{"compound": "CuAgN", "space_group": "P-6m2", "method": "revPBE+D3(BJ)+SOC", "cell volume [Å³]": 39.76, "number of formula units Z": 1, "volume per atom [Å³]": 13.25}
{"compound": "SnHgNa2S4", "space_group": "I-4", "method": "r²SCAN", "unit cell volume [Å³]": 431.4, "number of atoms in the cell": 16}
{"compound": "Nb2TaLi3O9", "space_group": "Cmmm", "method": "SevenNet-0 (machine-learned potential)", "unit cell volume [Å³]": 379.5, "number of formula units Z": 2}
{"compound": "MoRu2Al", "space_group": "P4/mmm", "method": "PBEsol", "volume of the unit cell (Z = 1) [Å³]": 54.98}
{"compound": "laurionite-type BaHOCl", "method": "PBEsol", "remark": "doubtful: this method may have relaxed the cell to another structure than the given one", "unit cell volume (16 atoms) [Å³]": 276.8}
{"compound": "pseudobrookite TiSc2O5", "method": "r2SCAN+rVV10", "unit cell volume (Z = 4) [Å³]": 397.1, "volume per atom [Å³]": 12.41}
{"compound": "NbZrSiC", "space_group": "P-6m2", "method": "LDA", "unit cell volume [Å³]": 114.4, "number of atoms in the cell": 8}
{"compound": "InGeBr3", "space_group": "Cmcm", "method": "r2SCAN+rVV10", "cell volume [Å³]": 591.2, "number of formula units Z": 4}
{"compound": "Ir4Nb", "space_group": "I4/m", "method": "r²SCAN", "unit cell volume (10 atoms) [Å³]": 148.1}
{"compound": "HgMgBa6", "space_group": "I4/mmm", "method": "r²SCAN", "unit-cell volume [Å³]": 841.9, "number of formula units Z": 2, "volume per atom [Å³]": 52.62}
{"compound": "LaAgCs2F6", "space_group": "Fm-3m", "method": "r²SCAN", "conventional cell volume [Å³]": 851.2, "number of atoms in the cell": 40}
{"compound": "CuAgBr2", "space_group": "P3m1", "method": "PBE", "cell volume (Z = 1) [Å³]": 107.9}
{"compound": "Pb2SiGe3", "space_group": "Cm", "method": "PET-OMat-S (machine-learned potential)", "conventional cell volume [Å³]": 351.4, "number of formula units Z": 2}
{"compound": "rock-salt CaO", "method": "PBEsol+D3(BJ)", "cell volume (Z = 4) [Å³]": 105.2}
{"compound": "C15H13Cl2CoN5S", "space_group": "P-1", "method": "r2SCAN+rVV10", "unit-cell volume (74 atoms) [Å³]": 873.9}
{"compound": "ZnB4Sb3", "space_group": "P1", "method": "r2SCAN+rVV10", "unit cell volume [Å³]": 432.7, "number of formula units Z": 3, "volume per atom [Å³]": 18.03}